Formula	Symmetry	System	Theory	Remark	Result	expt.
ZnGaON	Pca21, #29	-	r²SCAN	signs depend on the cell's orientation	33 component of the linear electro-optic tensor r 1.11 pm/V; 13 component of the linear electro-optic tensor r -0.87 pm/V; 23 component of the linear electro-optic tensor r -0.76 pm/V; 51 component of the linear electro-optic tensor r -0.53 pm/V; 42 component of the linear electro-optic tensor r -0.38 pm/V	-
C16H14N4O6	C2/c, #15	-	r2SCAN+rVV10	-	me* at 12° from [10−1] 2.4 m₀; electron mass parallel to the b-axis 5.4 m₀; me* at 16° from [101] 6.6 m₀	-
zirconium phosphite	P-3m1, #164	-	r2SCAN+rVV10	-	E above hull 0.0 meV per atom; cohesive energy Ec 5.50 eV/atom; mass per unit volume 3.08 g/cc	-
Ti2Ni5Cu	I4/mmm	-	r²SCAN	-	electric field gradient Vzz at Ti -0.47 ×10²¹ V/m²; asymmetry parameter of the electric field gradient at Ti 0.94; unsigned quadrupole coupling constant (QCC) of Ti 2.81 MHz; maximum titanium nuclear quadrupole resonance (NQR) frequency 0.545 MHz; electric field gradient Vzz at Cu -1.72 ×10²¹ V/m²; asymmetry parameter of the electric field gradient at Cu 0.00	-
anatase titanium dioxide	I41/amd, #141	uniaxial [100] strain of +0.75%	GGA-PBEsol	-	lowest zone-center optical phonon frequency (negative if imaginary) 122.6 cm⁻¹; average ε∞ 6.671; directionally averaged long-wavelength refractive index 2.583	unstrained TiO2 (anatase, I41/amd): electronic permittivity 6.25 (single crystal, from square of refractive index), refractive index 2.554 (at 589 nm)
TiNF	Pmmn	at 300 K	r2SCAN+rVV10	-	upper cut-off frequency enclosing 50% of the integrated spectral thermal conductivity κ(ω) for 100 nm grains 112 cm⁻¹; upper cut-off frequency enclosing 90% of the integrated spectral thermal conductivity κ(ω) for 100 nm grains 380 cm⁻¹	-
Ni3Pt7	R-3m, #166	-	r²SCAN	-	mass per unit volume 18.05 g/cc; E_hull (compound itself excluded from the hull) 46 meV per atom; cohesive energy Ec 5.44 eV/atom; total density of states (TDOS) at EF 0.89 per eV per atom	-
HfZrPtTe6	Cm, #8	-	SCAN+rVV10	doubtful: the gap is so narrow that the bands may be crossed or inverted	computed smallest valence-to-conduction band gap at the same k-point 0.210 eV	-